Calculations on Al2PAs (R3m) with HSE06 yield a calculated smallest direct gap of 3.007 eV.

Calculations on CuY2P2I (R3m, No. 160) with a learned potential, on slabs that it relaxed and DFT didn't yield a mean surface energy of the equilibrium shape, from slabs that a learned potential relaxed and DFT didn't of 0.40 J/m², a share of the equilibrium shape on its main form of face, from slabs that a learned potential relaxed and DFT didn't of 67 %, a flatness of the equilibrium shape, from slabs that a learned potential relaxed and DFT didn't of 4.57, an elongation of the equilibrium shape, from slabs that a learned potential relaxed and DFT didn't of 1 and a sphericity of the equilibrium shape, from slabs that a learned potential relaxed and DFT didn't of 0.61.

Calculations on a 2D sheet of ordered MoS1.5Te0.5 (Cm, No. 8) (2 layers) with PBE+D3(BJ) yield a cleavage energy of 0.63 J/m2.

With r2SCAN, we obtain for CrKCsI4 (I-4m2, No. 119) a density of 3.54 g/cm³, an energy above competing phases of 51 meV/atom and a cohesive energy of 2.66 eV/atom.